Simulation summary

Na3Sc3NpSe8 in R-3m
functional: r²SCAN+rVV10 shifted to the HSE06 gap
long-wavelength refractive index: 2.49
ε∞: 6.21
refractive index at 589 nm: 2.73
static electronic birefringence: 0.253
refractive-index anisotropy at 589 nm: 0.387
threshold energy for direct absorption of 1 per micrometer: 2.48 eV

Mn5O9F in P1
functional: r²SCAN+U+rVV10 shifted to the HSE06 gap
long-wavelength refractive index: 2.41
ε∞: 5.79
refractive index at 589 nm: 2.61
static electronic birefringence: 0.515
refractive-index anisotropy at 589 nm: 0.688
threshold energy for direct absorption of 1 per micrometer: 2.31 eV

LuBi₃O₄Cl₄ in Amm2, No. 38
functional: r²SCAN+rVV10 shifted to the HSE06 gap
long-wavelength refractive index: 2.24
ε∞: 5.04
refractive index at 589 nm: 2.32
static electronic birefringence: 0.136
refractive-index anisotropy at 589 nm: 0.150
νd: 25

Rb2NpSe3 in C2/m
functional: r²SCAN+rVV10 shifted to the HSE06 gap
long-wavelength refractive index: 2.22
ε∞: 4.93
refractive index at 589 nm: 2.43
static electronic birefringence: 0.146
refractive-index anisotropy at 589 nm: 0.281
threshold energy for direct absorption of 1 per micrometer: 2.36 eV